First-principles data

AlIr3Y2 [R-3m, no. 166] by phonons alone in PBEsol, at 300 K, with spin-orbit coupling → phonon contribution to the electrical resistivity at 300 K, including spin-orbit effects 42.14 micro-ohm cm, electron mean free path λ at 300 K (with SOC) 4.4 nm